Calculated properties

r²SCAN predicts that CaLa2Ni [Cmcm, No. 63] has an absolute value of the nuclear quadrupole coupling constant of lanthanum of 12.3 MHz, a position of the highest-frequency peak in the lanthanum NQR spectrum of 2.37 MHz, a main component Vzz of the EFG tensor at Ni of -2.47 ×10²¹ V/m², an EFG asymmetry parameter η at the Ni site of 0.52, an absolute value of the nuclear quadrupole coupling constant of nickel of 9.66 MHz and a position of the highest-frequency peak in the nickel NQR spectrum of 5.04 MHz.
r2SCAN+rVV10 gives PdInTe4 [C2/c, No. 15] a decomposition energy ΔEd (compound minus competing phases) of 50 meV/atom and a DOS at the Fermi level of 0.41 per eV per atom.